Within DFT (PBE), fluorite-type SiO2 in Fm-3m is found to have a cell volume (Z = 4) of 96.26 Å³ and a volume per atom of 8.022 Å³.
tetragonal La2Zn7Al in P-4m2 was studied in r2SCAN meta-GGA, where its cell volume (Z = 1) equals 195.2 Å³.
trigonal BaTiTeO6 in P-31c was studied in r2SCAN meta-GGA, where its cell volume equals 272.5 Å³ and its number of formula units Z equals 2.
tetragonal AlN in P42/mnm was studied in optPBE-vdW, where its cell volume equals 88.83 Å³ and its number of atoms in the cell equals 8.
Within DFT (PBEsol), hexagonal ScNbN2I2 in P-6m2 is found to have a cell volume of 115.7 Å³ and a number of formula units Z of 1.
Within PET-OMAD-S+D3(BJ) (machine-learned potential), Sr6SSe3Te2 in C2/m is found to have a cell volume of 718.7 Å³ and a number of formula units Z of 2.
BaCoSi2O6 in Fdd2 was studied in r²SCAN+U, where its cell volume equals 1280 Å³ and its number of formula units Z equals 8.
hexagonal CaTe in P63/mmc was studied in r²SCAN+rVV10, where its cell volume (4 atoms) equals 129.2 Å³.